At the DFT-PBEsol level, BaLa2O4 [Fd-3m] shows a unit cell volume (56 atoms) of 1124 Å³.
At the DFT-PBE level, cuprite red copper oxide shows a unit cell volume of 79.18 Å³, a number of atoms in the cell of 6 and a volume per atom of 13.20 Å³.
At the DFT-r2SCAN level, Pb5SSeTe3 [R3m, #160] shows a unit cell volume (hexagonal axes, 30 atoms) of 1253 Å³.
According to r²SCAN+U+rVV10, AgFeO(SeO3) [Pnma] has a unit cell volume of 354.8 Å³ and a number of atoms in the cell of 28.
According to DFT-PBEsol, m-hafnium(IV) oxide has a unit cell volume of 137.5 Å³ and a number of atoms in the cell of 12.
At the AM05+SOC level, tantalum monoarsenide [Fm-3m, #225] shows a unit cell volume (Z = 4) of 140.8 Å³.
At the DFT-HSE06 level, Ag2HgSnS2Te2 [Fmm2] shows a unit cell volume (32 atoms) of 938.2 Å³.
According to DFT-PBE, LuIn3O6 [Cm, #8] has a unit cell volume of 277.0 Å³ and a number of atoms in the cell of 20.
According to DFT (LDA), C2N2Se3 [Pnma, #62] has a unit cell volume of 533.6 Å³ and a number of atoms in the cell of 28.
At the AM05 level, zircon erbium vanadate shows a unit cell volume (24 atoms) of 309.8 Å³ and a volume per atom of 12.91 Å³.
According to r²SCAN+rVV10, Sn3NbTe5 [P3] has a unit cell volume (Z = 8) of 2236 Å³ and a volume per atom of 31.05 Å³.
According to DFT-PBEsol, HfCuGe [I4/mmm] has a unit cell volume of 187.2 Å³ and a number of atoms in the cell of 12.
According to PET-OMat-S (machine-learned potential), Si2GeC [P-4m2] has a unit cell volume of 61.36 Å³, a number of formula units Z of 1 and a volume per atom of 15.34 Å³.
According to DFT-r2SCAN, InTe [Fm-3m] has a unit cell volume of 241.8 Å³ and a number of atoms in the cell of 8.
At the DFT (LDA) level, rock-salt ZnO [Fm-3m] shows a unit cell volume of 75.69 Å³, a number of atoms in the cell of 8 and a volume per atom of 9.462 Å³.
According to r²SCAN+rVV10, CH3I [Pnma, #62] has a unit cell volume (20 atoms) of 300.6 Å³ and a volume per atom of 15.03 Å³.
According to r²SCANh, Na2GeOSe2 [Cmc21] has a unit cell volume of 550.1 Å³, a number of formula units Z of 4 and a volume per atom of 22.92 Å³.
According to PET-MAD-S 1.6+D3(BJ) (machine-learned potential), TaNbN2 [Imm2, #44] has a unit cell volume (8 atoms) of 85.79 Å³.
At the DFT-PBE level, L12 LaTl3 [Pm-3m] shows a unit cell volume (Z = 1) of 117.7 Å³ and a volume per atom of 29.41 Å³.
At the DFT-r2SCAN level, Na3O(NO2) [Amm2, #38] shows a unit cell volume (14 atoms) of 185.5 Å³ and a volume per atom of 13.25 Å³.
According to DFT-PBE, V2CoBC [Pnnm, #58] has a unit cell volume (Z = 4) of 183.6 Å³.
According to DFT-r2SCAN, Co2Fe3Ni3 [P4mm, #99] has a unit cell volume (Z = 1) of 88.98 Å³ and a volume per atom of 11.12 Å³.
According to DFT (LDA), double perovskite dicesium sodium yttrium hexachloride has a unit cell volume of 1121 Å³ and a number of atoms in the cell of 40.
At the r²SCAN+rVV10 level, Y4O5 [I212121, #24] shows a unit cell volume of 1194 Å³ and a number of formula units Z of 8.
According to MS2, lithium trivanadate [P21/m, #11] has a unit cell volume (24 atoms) of 269.5 Å³.
According to DFT-r2SCAN, ruthenium monoboride [Immm, #71] has a unit cell volume (8 atoms) of 82.01 Å³ and a volume per atom of 10.25 Å³.
According to r²SCANh, La8Ti7IrNb8O47F [P1, #1] has a unit cell volume of 906.5 Å³, a number of formula units Z of 1 and a volume per atom of 12.59 Å³.
According to LAK, rubidium chlorate [R3m, #160] has a unit cell volume (hexagonal axes, 15 atoms) of 250.7 Å³ and a volume per atom of 16.71 Å³.
At the TM level, Ca3BeN2O [P4/mmm, #123] shows a unit cell volume (Z = 1) of 99.81 Å³.
According to rev-vdW-DF2, HfZrMoS6 [P-31m] has a unit cell volume (Z = 2) of 367.4 Å³.
According to DFT-PBE, LaCo2Ni3 [P6/mmm] has a unit cell volume of 86.34 Å³ and a number of formula units Z of 1.
At the DFT-PBE level, YAuGe [P63mc, #186] shows a unit cell volume of 127.4 Å³ and a number of atoms in the cell of 6.